DFT results

## MnBO3 (space group C2/c)
r2SCAN+U results
unit cell volume (20 atoms): 183.0 Å³

## Ti<sub>4</sub>VRh<sub>3</sub> (space group I4/mmm)
r2SCAN meta-GGA results
unit cell volume: 233.3 Å³
number of formula units Z: 2
volume per atom: 14.58 Å³

## V<sub>2</sub>Be<sub>3</sub>Si (space group P6<sub>3</sub>/mmc)
r2SCAN meta-GGA results
unit cell volume (12 atoms): 121.3 Å³

## NaFe<sub>4</sub>N<sub>4</sub> (space group I4/m)
GGA-PBEsol results
unit cell volume (Z = 2): 169.9 Å³